| Compound | Space group | Theory | Valence-band separation Ev1 − Ev2 [eV] |
|---|---|---|---|
| C6H5F | No. 96 | r²SCAN+rVV10 | 0.00 |
| radium cerium palladium oxide (Ra2CePdO6) | No. 225 | r2SCAN | 0.00 |
| ZnIn2TeSe3 | No. 1 | r²SCAN+rVV10 | 0.18 |
| CsBaScBr6 | P-31c | r²SCAN+rVV10 | 0.00 |